Computed values

r²SCAN predicts that tetragonal intermetallic TiNiIn$_5$ (No. 123) has a nearest-neighbour Ni–In distance of 2.69 angstrom, a shortest In–In distance of 2.93 angstrom and a nearest-neighbour Ti–In distance of 3.06 angstrom.
r²SCAN+rVV10 gives chalcopyrite LiGaTe2 (I-42d) a dn_avg/dP of 12.46 10⁻³ per GPa, a max. stress optical coefficient (SOC) of 47.55 per TPa, a highest AO figure of merit for longitudinal acoustic waves of 11.70 10⁻¹⁵ s³/kg and a maximum Brillouin figure of merit n⁷p²/(ρv) of 283.3 10⁻⁹ m² s/kg.
GGA-PBEsol predicts that orthorhombic Al$_2$Ga$_2$SbAs$_3$ (No. 25) (remark: without LO-TO splitting) has an ω$_{max}$(Γ) of 368 cm^-1.
HSE gives Zr on Hf's site in amorphous HfSiO4 (mean over sites) (remark: this method missed its lab check; a learned potential made the glass; only 1 of 6 sites gave a value) a vertical level position in the gap measured from E$_V$, charge change 0 to +1 of -0.45 eV, an unrelaxed charge transition level, energy below E$_{CBM}$, 0 → +1 in the 0 geometry of 6.31 eV, a vertical level position in the gap measured from E$_V$, charge change 0 to -1 of 6.27 eV and an unrelaxed charge transition level, energy below E$_{CBM}$, 0 → -1 in the 0 geometry of -0.34 eV.